Computed values

CaCu5-type YFe₅(101̄1) surface in P6/mmm, #191, terminated by half a layer of Fe over Fe and YFe₂; r2SCAN; WF 3.9 eV
CaAg(111) surface in Cmcm, #63; r2SCAN+rVV10; WF 3.2 eV
U₃TiGe₅(101̄0) surface in P6₃/mcm, #193; r2SCAN; WF 3.3 eV
Hf4PdCu in Cmmm, (010) surface; r2SCAN; WF 4.3 eV
RhBiSb(010) surface in P2₁/c, #14; r2SCAN; WF 4.5 eV
HfZr3N4 in Pm-3m, (210) surface, ending in Zr2N2 over HfZrN2; r2SCAN; WF 2.4 eV
Ba₂SrCa(112̄0) surface in R3m, #160, 4.2-Å-thick slab; PBEsol; WF 2.5 eV
Cu₂HgSnTe₂S₂(001) surface in C2, #5, terminated by half a layer of Te over Cu; r2SCAN+rVV10; WF 5.5 eV
ZrTe(0001) surface in P6̄m2, #187; r2SCAN; WF 4.6 eV
Ti2Ga3 in P4/m, (100) surface, ending in half a plane of Ga over Ga and Ti; r2SCAN; WF 4.5 eV
ThSi2 in P6/mmm, (10-10) surface; r2SCAN; WF 4.4 eV
Ti₃Nb₂(001) surface in I4/mmm, #139, 7.3-Å-thick slab; r2SCAN; WF 3.3 eV
MnFeNiGa in F-43m, (110) surface, 8.0 Å film; HISS (remark: doubtful); WF 4.6 eV
Ti₇SiN₈(311) surface in Fm3̄m, #225, terminated by N over N (out of 3 N) and Ti₃Si; r2SCAN; WF 3.8 eV
BaMn2Ge2 in I4/mmm, (100) surface, 8.1 Å film; PBEsol; WF 3.5 eV
Cu₃AsSe₃S(001) surface in Cm, #8, terminated by 2 Se over 2 Cu; r2SCAN; WF 5.5 eV